| crystal | symmetry | functional | atomic volume [A^3/atom] |
|---|---|---|---|
| PdPtBr4 | C2/c, #15 | r2SCAN+rVV10 | 25 |